r²SCAN+U predicts that CoLaF7 (P2_1/c) has a quadrupole coupling size (Co) of 139 MHz and a highest NQR line (Co) of 29.4 MHz.
DFT-r2SCAN predicts that Hf3Mn2Co2 (C2/m) has a magnetic moment of 1.17 μB per atom.
r²SCAN+D4 predicts that the Cu9Ag(100) surface (C2/m) (12.1 Å film) has a density of states within about 0.2 eV of the Fermi level of 0.312 states/eV per atom.
r²SCAN with HSE06 band edges predicts that Cl_O in alpha-CaSiO3 (C2/c) (site 8f at 0.15 0.15 0.19, in the growth that favours it most) has a formation energy with Fermi level in mid gap of 1.49 eV.
r²SCAN + SOC predicts that ScPbTlCl6 (P-31c) has a valence spin splitting of 0.00 meV, a valence spin splitting coefficient α of 0.00 eV Å, a conduction spin splitting of 0.00 meV and a conduction spin splitting coefficient α of 0.00 eV Å.
r²SCAN with HSE06 band edges predicts that As_i in wurtzite AlN (P6_3mc) has a transition level above valence band (+3/+2) of 2.00 eV, a transition level below conduction band (+3/+2) of 3.60 eV, a transition level above valence band (0/-1) of 3.53 eV and a transition level below conduction band (0/-1) of 2.07 eV.
DFT-HSE06 predicts that Hf on Y's site next to Zr on Y's site in cubic Y2O3 (Ia-3) has a net spin moment (charge +2) of 0 μB, a net spin moment (charge +1) of 1 μB, a net spin moment (charge 0) of 0 μB and a net spin moment (charge -1) of 1 μB.
DFT-r2SCAN predicts that ZnIr2Mo (P4/mmm) has a field gradient's asymmetry (Mo) of 0.00, a field gradient Vzz (Zn) of -0.72 ×10²¹ V/m² and a field gradient's asymmetry (Zn) of 0.00.